Computed values

According to r²SCAN+rVV10, RbNaO (P4/nmm) has a volume of the unit cell of 104.5 Å³ and a number of formula units Z of 2.

According to r2SCAN, Sc4Cu3 (R-3m) has a unit cell volume (hexagonal axes) of 392.8 Å³ and a number of atoms in the cell of 21.

According to PBE, elpasolite Cs2NaYCl6 has a cell volume V of 1294 Å³ and a number of atoms in the cell of 40.

According to r²SCAN+rVV10, Sn4(CO3)Br6·H2O (P21/m) has a conventional cell volume of 717.1 Å³ and a number of formula units Z of 2.

According to r²SCAN+D3(BJ), SrAlSnH (P3m1) has a cell volume V of 87.90 Å³, a number of atoms in the cell of 4 and a volume per atom of 21.97 Å³.

At the PBEsol level, In4Al2N3Sb3 (P3m1) shows a cell volume of 266.0 Å³ and a number of formula units Z of 1.

According to EAM (force field), Fe4Co5 (I4/mmm) has a volume of the unit cell of 203.8 Å³, a number of formula units Z of 2 and a volume per atom of 11.32 Å³.

At the PBEsol level, TaNb6VC4 (P3m1) shows a cell volume V of 160.9 Å³ and a number of atoms in the cell of 12.

At the r2SCAN level, (NH4)2Cd4ClF9 (P21/m) shows a volume of the unit cell (48 atoms) of 525.6 Å³.

At the PET-OMAD-S+D3(BJ) (machine-learned potential) level, Ga7As6Sb (R3m) shows a cell volume (hexagonal axes, Z = 3) of 954.9 Å³.

According to GFN1-xTB (tight binding), Cu7Ga (P2/m) (remark: doubtful: it relaxed to a cell whose proportions differ from the given one's by over 8%) has a volume of the conventional unit cell of 118.5 Å³, a number of atoms in the cell of 8 and a volume per atom of 14.81 Å³.

At the HISS level, KRhF6 (R-3) shows a conventional cell volume (hexagonal axes) of 373.2 Å³, a number of atoms in the cell of 24 and a volume per atom of 15.55 Å³.